Computed values

Calculations on MoPuPaO6 (P-31c, no. 163) with r2SCAN yield a site-resolved magnetic moment (Pa) of 0.14 μB, a site-resolved magnetic moment (Pu) of 4.02 μB and a site-resolved magnetic moment (Mo) of 1.33 μB.
With r²SCAN+U, we obtain for GdCrIrO6 (P-31c) a site-resolved magnetic moment (Gd) of 6.85 μB, a site-resolved magnetic moment (Cr) of 2.22 μB, a site-resolved magnetic moment (Ir) of -1.02 μB and a site-resolved magnetic moment (O) of -0.19 μB.